DFT results

Calculations on CaCo2ZnGe2 in P-3m1 with r2SCAN yield an EFG tensor eigenvalue Vzz for Ca of -0.50 ×10²¹ V/m², an EFG asymmetry parameter η at the Ca site of 0.00, a Ca NQCC (absolute value) of 0.496 MHz, a highest Ca NQR frequency of 0.106 MHz, an EFG tensor eigenvalue Vzz for Co of 3.36 ×10²¹ V/m² and an EFG asymmetry parameter η at the Co site of 0.00.
With r2SCAN, we obtain for LiH in Fm-3m (at 300 K) a percentage ratio of third-order to harmonic forces under classical thermal sampling of 20, a percent 4-phonon contribution to τ⁻¹ of heat-carrying phonons of 15 and a percentage of κ_lat carried by phonon coherences of 1.
With r2SCAN+SOC, we obtain for Th3N4 in No. 166 a ratio of electrical conductivity to relaxation time at 900 K without doping of 0.00059 ×10¹⁸ per Ω m s.
With SCAN, we obtain for GaCoFeV in No. 216 ((001)-plane biaxial strain: -1.6%) a near-Fermi-level density of states (DOS, window half-width ≈ 0.2 eV) of 0.523 states/eV per atom, a ⟨vF⟩ of 1.890 10⁵ m/s, a spin polarization near EF of 86.47 % and a highest spin magnetic moment among all atomic sites of 0.889 μB.
Calculations on ZnMgSe2 in No. 31 with r2SCAN and r2SCAN+rVV10 (remark: signs depend on the cell's orientation) yield an electro-optic tensor element r33 of 1.16 pm/V, an electro-optic tensor element r13 of -0.92 pm/V, an electro-optic tensor element r51 of -0.90 pm/V, an electro-optic tensor element r23 of -0.57 pm/V and an electro-optic tensor element r42 of -0.57 pm/V.
With r2SCAN+SOC, we obtain for p-type conduction in MoLaO5 in No. 14 (remark: The holes are so heavy that they may hop rather than move in bands, which the calculation assumes) a S (600 K, doping 1e+18 cm⁻³) of 782 uV/K, a S (600 K, doping 1e+19 cm⁻³) of 584 uV/K, a S (600 K, doping 1e+20 cm⁻³) of 385 uV/K and a S (600 K, doping 1e+21 cm⁻³) of 177 uV/K.
With r2SCAN+U, we obtain for AlMn2NiLi2O8 in No. 12 (remark: the magnetic order is undecided) a maximum atomic magnetic moment μ_max of 2.65 μB, a saturation magnetic polarisation Js of 0.62 T and an energy advantage of parallel spin alignment over the best alternative arrangement of 1 meV per magnetic atom.
With PET-OMAD-S (machine-learned potential), we obtain for TiCaN2 in No. 59 a formation enthalpy of -1.56 eV per atom.
With r2SCAN+rVV10, we obtain for KSb2 in C2/m a hydrostatic pressure coefficient of the energy gap of 14.0 meV/GPa, a computed V(dE_g/dV) of -0.29 eV, a computed V(∂Eg^dir/∂V) of -1.33 eV and a K of 20.9 GPa.
With r2SCAN+rVV10, we obtain for Ga2HgCaCl8 in No. 148 a basal-plane hole effective mass of 5.5 m₀.
Calculations on FeFr3Cl5 in No. 140 with r2SCAN+U+rVV10 yield an EFG tensor eigenvalue Vzz for Fe of 19.4 ×10²¹ V/m² and an EFG asymmetry parameter η at the Fe site of 0.00.
With r2SCAN, we obtain for LaAlGe in I41md a density ρ of 5.60 g/cm³, a formation energy with respect to competing phases of -64 meV per atom and a total density of states (TDOS) at EF of 0.12 per eV per atom.
Calculations on Pb2BeSSe2 in No. 164 with HSE06 yield a computed band gap Eg of 0.00 eV.
With r2SCAN+rVV10, we obtain for TiB (001) [Pnma] on YMg (100) [Pm-3m] an ideal work of separation (W_sep) of 3.32 J/m^2 and a d_min (film–substrate) of 2.29 Å.
With HSE06+SOC, we obtain for p-type conduction in Tl2Ba in No. 194 a maximum S²σ/τ at room temperature of 2.2 ×10¹⁰ W/(m K² s), a maximum S²σ/τ at 600 K of 4.3 ×10¹⁰ W/(m K² s) and a maximum S²σ/τ at 900 K of 4.1 ×10¹⁰ W/(m K² s).
With r2SCAN, we obtain for La2Mg3Ge6 in Cmcm a hull distance of 4 meV per atom, an atomization energy per atom of 3.86 eV per atom and a density ρ of 5.32 g/cm³.
Calculations on Ir4Nb in No. 87 with LDA yield a near-Fermi-level density of states (DOS, window half-width ≈ 0.2 eV) of 0.829 states/eV per atom.
With HSE06, we obtain for BiSc2LiO6 in No. 146 ((0001)-plane biaxial strain: -0.75%) a volume of 11.8 Å³/atom.
With a learned potential, we obtain for a-Ge–Si–Se (26 at.% Ge, 7 at.% Si and 67 at.% Se) a density ρ of 3.750 g/cm³, a number density of 30.617 atoms/nm³ and an average coordination of 2.663.
With r2SCAN+SOC, we obtain for LiGaSi in F-43m (remark: The undoped crystal's own electrons and holes change the coefficient by 10 μV/K or more up to 10¹⁹ per cm³ at 600 K and up to 10²⁰ at 900 K, and the second set's often at heavier doping and lower temperature too. Those values hang on the gap, and on giving electrons and holes the same relaxation time. r2SCAN usually makes a gap too narrow. HSE06 gives these bands a gap of 0.54 eV) an intrinsic Seebeck coefficient at room temperature of 132 uV/K, an intrinsic Seebeck coefficient at 600 K of 100 uV/K and an intrinsic Seebeck coefficient at 900 K of 81 uV/K.
Calculations on CrCa2O4 in No. 5 with r2SCAN+U yield a depth of the opposite-spin VBM below the overall VBM of 0.15 eV and an absolute difference between majority- and minority-spin CBM energies of 0.12 eV.
Calculations on Mg5Zn6Al in Immm with r2SCAN yield an EFG tensor eigenvalue Vzz for Al of 0.27 ×10²¹ V/m², an EFG asymmetry parameter η at the Al site of 0.63, an Al NQCC (absolute value) of 0.960 MHz and a highest Al NQR frequency of 0.270 MHz.
Calculations on Cu2PtY3Mg3 in No. 189 with MS2 (remark: doubtful: it includes the strain energy of another functional's geometry) yield a formation enthalpy of -0.41 eV per atom.
With r2SCAN with HSE06's shift, we obtain for amorphous indium zinc gallium oxide (In0.41Zn0.31Ga0.28O1.345) (remark: a learned potential made the glass) a n (λ = 633 nm) of 2.054.
Calculations on In3AlAg4Se8 in No. 5 with PET-OMat-S (machine-learned potential) yield a bulk modulus B of 45 GPa.
Calculations on MoCaB4 in No. 55 with r2SCAN yield a volume of 10.6 Å³/atom.
Calculations on MgGaSn in I4mm with r2SCAN yield an imaginary part of the interband dielectric function at 0.5 eV of 71, an imaginary part of the interband dielectric function at 0.75 eV of 49, an imaginary part of the interband dielectric function at 1 eV of 40, an imaginary part of the interband dielectric function at 1.25 eV of 30, an imaginary part of the interband dielectric function at 1.5 eV of 43 and an imaginary part of the interband dielectric function at 2 eV of 28.
Calculations on Sn2Si4C3Ge3 in No. 25 with MACE-MPA-0 (machine-learned potential) yield an elastic-constant Debye temperature TD of 376.2 K.
With r2SCAN+rVV10 with HSE06 band edges, we obtain for P4/nmm PbClF(001) on Fm-3m MgO(100) a valence band discontinuity ΔEv (positive if higher in PbClF) of -1.85 eV.
With HSE06, we obtain for the O 1s core level of BaNb2O6 in Pbam an EB referred to the valence-band maximum (VBM) of 526.53 eV.
Calculations on KNO3 phase IV in No. 62 with r2SCAN yield a hull distance of 0.0 meV per atom, an atomization energy per atom of 3.89 eV per atom and a density ρ of 2.40 g/cm³. Experimentally, it has a cohesive energy of 1804.1 kJ/mol (enthalpy of atomisation at 298.15 K) and a density of 2.11 g/cm³ (α, 289 K).
With r2SCAN, we obtain for SnGa3Ba2 in No. 25 a CIELAB lightness L* of 70, a redness (a*) of 10, a yellowness (b*) of -1 and a C* value in CIELAB color space of 10.